Simulation summary

Aurivillius-phase SrBi2Ta2O9 [Cmc21], Sr migration by the vacancy mechanism, charge: 2, path: the easiest by HSE06 on a learned potential's paths => activation energy for migration 4.06 eV